First-principles data

Calculations on pre-perovskite PbTiO3 [I4/m] with r2SCAN with spin-orbit coupling yield a spin splitting at the valence edge in r2SCAN of 0.000 meV, a Rashba coefficient of the valence edge in r2SCAN of 0.00 eV Å, a spin splitting at the conduction edge in r2SCAN of 0.000 meV, a Rashba coefficient of the conduction edge in r2SCAN of 0.00 eV Å and a valley splitting of the valence edge in r2SCAN of 0.000 meV. With r2SCAN with spin-orbit coupling, we obtain for wurtzite-derived Mg2SbN3 [Cmc21] a spin splitting at the valence edge in r2SCAN of 0.000 meV, a Rashba coefficient of the valence edge in r2SCAN of 0.00 eV Å, a spin splitting at the conduction edge in r2SCAN of 0.000 meV, a Rashba coefficient of the conduction edge in r2SCAN of 0.05 eV Å and a share of the conduction edge's spins on one axis in r2SCAN of 64 %.